First-principles data

RbLi2FeO3 (space group No. 63) by r2SCAN+U => net magnetic moment per magnetic atom with unconstrained spin directions 0.00 μB
Mg2Ru2O7 (space group No. 98) by r2SCAN => net magnetic moment per magnetic atom with unconstrained spin directions 0.00 μB